CaSrBN2Cl (space group P21/m) was studied in r²SCAN+U, at the ground state's structure, where its estimated depth of the Ce³⁺ 5d level below the conduction band edge equals 0.46 eV.